Calculated properties

PBEsol, with HSE06's band energies run on NaBiSe2 (space group R-3m, rhombohedral), carriers: holes finished: acoustic phonons' share of the holes' resistance, to the nearest 5% = 5 %, holes' density-of-states mass on HSE06's bands = 5.46 mₑ